Calculated properties

MgNbGa2 in P4/mmm (on the lattice of MgZrGa2) was studied in SOGGA, where its average DOS within approximately ±0.2 eV of the Fermi level equals 0.579 states/eV per atom and its average Fermi velocity equals 5.128 10⁵ m/s.

Rb4AuI3 in Cmmm was studied in r2SCAN+D4, where its frequency of the lowest Γ-point optical mode (negative values denote imaginary frequencies) equals 22.27 1/cm, its direction-averaged optical dielectric constant equals 2.863 and its long-wavelength index of refraction (isotropic average) equals 1.692.

Within PBEsol, K2TlVSe4 in I-42m is found to have a c11 of 37.48 GPa, a c12 of 7.89 GPa, a c13 of 7.76 GPa, a c33 of 59.03 GPa and a c44 of 0.17 GPa.

Neutral V_Hf in HfYSb in #129 (24-site supercell) was studied in r²SCAN, where its average DOS within approximately ±0.4 eV of the Fermi level equals 0.705 states/eV per atom.

Within r²SCAN, Zn8PdMg3 in #160 is found to have a volume of 15.3 A^3/atom.

Sn2SrAs2 in #166 was studied in r2SCAN+rVV10, where its C_abs/V of a small sphere in water (400–700 nm) equals 6.1 μm²/μm³ and its C_abs/V of a small sphere in water (700–1350 nm) equals 2.3 μm²/μm³.

Within r²SCAN, ordered Sr0.5Ca0.5Si in #26 is found to have a compression modulus of 51 GPa.

Cd2PtLi in #225 was studied in r²SCAN, where its E_f equals -0.47 eV atom⁻¹.